Simulation summary

Calculations on AlHg₂CuS₄ (#82) with HSE06 + spin-orbit coupling yield an intrinsic a-axis conductivity per unit relaxation time (σ_a/τ) at T = 900 K of 0.0023 ×10¹⁸ per Ω m s and an intrinsic σ/τ along c at 900 K of 0.0020 ×10¹⁸ per Ω m s.
With r²SCAN, we obtain for AlIr₅Sc₂B₂ (#65) a magnetic moment per atom of 0.00 μB per atom.
Calculations on TiGe₂F₈ (#12) with r2SCAN+U+rVV10 yield an in-plane conduction-band effective mass of 13 m_0, a density of states effective mass for electrons of 18 m_0, an effective conduction band density of states (300 K) of 2e+21 cm⁻³, an energy distance from the lowest conduction band to the next of 0.00 eV, a hole effective mass of 2.1 m_0 and an effective hole mass in the layer plane of 2.3 m_0.
Calculations on TaCrCa₂O₆ (#11) with r2SCAN+U yield a bulk/shear modulus ratio of 1.72, a longitudinal wave velocity of 7.39 km/s, a v_t of 4.22 km/s, a mean acoustic wave velocity of 4.69 km/s, a Θ_D of 618 K and a minimum lattice contribution to the thermal conductivity of 1.7 W/m-K.